Simulation summary

KMgB4 [P6/mmm], spin-orbit: if heavy
functional: isotropic Eliashberg theory in r²SCAN
isotropic Migdal–Eliashberg critical temperature: 23.4 K

Hf3Ru3As2P [P-62m], spin-orbit: if heavy
functional: Eliashberg theory (on r²SCAN's linear response, with PBEsol's spin-orbit correction)
isotropic Migdal–Eliashberg critical temperature: 16.2 K
anisotropic Eliashberg Tc (r2SCAN, with any spin-orbit correction): 16.9 K
λep: 2.10
Allen-Dynes logarithmic average frequency ωln (r2SCAN, any SOC correction included): 8.6 meV
r2SCAN electronic specific heat coefficient γ, including any spin-orbit correction: 45.79 mJ/(mol K²)
clean-limit λL (r2SCAN, SOC-corrected where applicable): 109 nm

HoRu2Si2 [I4/mmm]
functional: isotropic Eliashberg theory in r²SCAN
isotropic Migdal–Eliashberg critical temperature: 0.0 K

Mg3B4O [R-3m]
functional: isotropic Eliashberg theory in r²SCAN
isotropic Migdal–Eliashberg critical temperature: 14.7 K

Ca2Hg11Pb5 [P3m1]
functional: isotropic Eliashberg theory in PBEsol
isotropic Migdal–Eliashberg critical temperature: 2.7 K